Calculated properties

Formula; Symmetry; System; Theory; Remark; Result; measured
BaFe2Se4; I422; -; r2SCAN; -; "D_calc 4.77 g/cc; atomisation energy per atom 4.10 eV per atom"; -
silver copper sulfide (AgCuS); #63; -; PBEsol; without LO-TO splitting; highest-frequency Γ mode without LO–TO splitting 313 cm⁻¹; -
CoGdLiH₆; #216; -; r2SCAN; -; "D_calc 5.08 g/cc; decomposition energy (negative if stable) -9 meV/atom; atomisation energy per atom 3.19 eV per atom; Fermi-level density of states 0.11 per eV per atom"; -
iron(II) perrhenate (FeRe₂O₈); #12; -; r²SCAN+rVV10; -; "D_calc 5.65 g/cc; decomposition energy (negative if stable) 8 meV/atom; atomisation energy per atom 5.68 eV per atom; Fermi-level density of states 0.12 per eV per atom"; -
ordered K₀.₅Li₂.₅Sb; #166; -; r2SCAN; -; "high-frequency dielectric constant 7.32; frequency of the softest optical mode at the Brillouin-zone center 59 cm⁻¹; wavenumber of the highest vibrational mode at the Brillouin zone center with TO–LO splitting 427 cm⁻¹; average frequency of the IR-active modes 117 cm⁻¹"; -
W₄LuNa₅O₁₆; #88; -; r2SCAN; -; ΔH_f -2.5 eV per atom; -
magnesium germanium nitride (MgGeN₂); #156; -; PET-OMAD-S (machine-learned potential); -; "C44 48.57 GPa; polycrystalline Poisson's ratio ν (Hill average) 0.294; longitudinal wave speed c_L in a polycrystal 7.176 km/s; speed of sound (shear waves, polycrystal) 3.877 km/s; Debye temperature (elastic) 562.9 K"; -
PtCu₂W; #123; -; PET-OMat-S (machine-learned potential); without LO-TO splitting; highest-frequency Γ mode without LO–TO splitting 190 cm⁻¹; -
PbCs₂B₆O₁₂; #147; -; r²SCAN+rVV10; -; "D_calc 3.88 g/cc; decomposition energy (negative if stable) 69 meV/atom; atomisation energy per atom 5.98 eV per atom"; -
bcc molybdenum; -; ε_biax = -0.8% in the (001) plane; r2SCAN; -; room-temperature resistivity 5 μΩ·cm; unstrained Mo (Im-3m): resistivity 5.2 μΩ cm (293 K)
Ni₂BaGe; #194; -; r2SCAN; -; computed bandgap 0.0 eV; -
magnesium phosphide (Mg₃P₂); #224; -; r²SCANh; -; net magnetization 0.0 μB/atom; -